Computed values

Sc4AsTe3 (space group I4/mmm) was studied in DFT-r2SCAN, where its calculated band gap with SOC equals 0.00 eV.
AgTe3 (space group Im-3m) was studied in r2SCAN+rVV10, where its mass per unit volume equals 7.27 g/cc, its decomposition energy (negative if stable) equals 11 meV/atom, its crystal binding energy relative to isolated atoms equals 2.69 eV atom⁻¹ and its DOS(EF) equals 0.61 per eV per atom.
Within PET-OMat-S (machine-learned potential), IrLaGe (space group P-6m2) is found to have a bulk elastic modulus of 92 GPa.
ScCuTe2 (space group C2/m) was studied in r2SCAN+rVV10, where its elastic stiffness constant C11 equals 88.4 GPa, its elastic stiffness constant C12 equals 39.3 GPa, its elastic stiffness constant C13 equals 28.9 GPa, its elastic stiffness constant C22 equals 98.8 GPa, its elastic stiffness constant C23 equals 26.3 GPa and its elastic stiffness constant C33 equals 78.8 GPa.
Within DFT-r2SCAN, NbHf2Co2N5 (space group C2/m) is found to have a maximum local magnetic moment of 2.13 Bohr magnetons, a spontaneous magnetization of 0.00 T, an absolute value of the spin polarization at EF of 0.00 % and an energy gain of the FM state over the most stable alternative spin configuration of -78 meV per magnetic atom.
Within DFT-r2SCAN, a (105) slab of Al2Nb3 (space group I4/mmm) is found to have a surface energy per unit area of 1.96 J/m².
CdGa4Bi4Se (space group R3m) (at 6 GPa) was studied in DFT-PBEsol, where its atomic volume equals 27.9 Å^3/atom.
Within AMSET (on r2SCAN's bands), Cu2BaO2 (space group I41/amd) is found to have a μe in the photodiode of 32.2 cm2/V·s and a hole drift mobility in the photodiode of 3.9 cm2/V·s.